Simulation summary

Hg3MoO6 (space group R-3), temperature: 300
functional: Boltzmann equation in PET-MAD, on a structure that the potential relaxed and DFT didn't
direction-averaged lattice thermal conductivity at 300 K from the phonon BTE with a machine-learning interatomic potential: 1.90 W/(m K)
lattice contribution to the thermal conductivity at 300 K, maximum over all directions (Boltzmann transport, machine-learnt potential): 2.03 W/(m K)
lattice thermal conductivity along the least conductive direction at 300 K (BTE, machine-learned potential): 1.63 W/(m K)
κ_L anisotropy (max/min) at 300 K from the phonon BTE with an ML potential: 1.25
MLIP-BTE average κ_lat at 300 K with no isotope scattering: 1.90 W/(m K)
average phonon broadening relative to mode frequency at 300 K from the BTE with a machine-learning force field: 6.08 %